DFT results

Q: What does r2SCAN+U+rVV10 give for F4FeH (No. 15)?
A: The effective hole mass 2° away from the [101] direction is 5.0 m₀ and the effective hole mass 3° away from the [10−1] direction is 15 m₀.

Q: What does r2SCAN+rVV10 give for C22H24O2 (No. 2)?
A: The hole effective mass along b is 5.2 m₀.

Q: What does DFT (r2SCAN) give for CrSnSe2 (P1)?
A: The effective hole mass 17° away from the [10−1] direction is 0.48 m₀, the hole band mass in a direction inclined at 3° to [100] is 1.1 m₀ and the effective hole mass at 14 degrees from the direction perpendicular to the a–c plane is 4.2 m₀.

Q: What does r2SCAN+U give for GdKNiO3 (No. 63)?
A: The m*h,∥c is 1.7 m₀ and the effective hole mass parallel to a is 30 m₀.

Q: What does r2SCAN+rVV10 give for C2H5N3S2 (No. 4)?
A: The hole effective mass along b is 3.7 m₀, the hole band mass in a direction inclined at 9° to [100] is 4.5 m₀ and the effective mass of holes at 9° to the ab-plane normal is 15 m₀.

Task: estimate the DFT (r2SCAN) result for CeCuF8Rb2 (No. 2).
Answer: hole band mass in a direction inclined at 15° to [100] 11 m₀, effective hole mass 15° away from the [1−1−1] direction 34 m₀ and effective hole mass 8° away from the [11−1] direction 42 m₀

Q: What does r2SCAN+rVV10 give for NaAgPbBr4 (Imma)?
A: The m*h,∥c is 1.8 m₀, the hole effective mass along b is 3.0 m₀ and the effective hole mass parallel to a is 5.7 m₀.

Task: estimate the r2SCAN+rVV10 result for C10H8I2N2Pd (C2/c).
Answer: m*h,∥c 1.4 m₀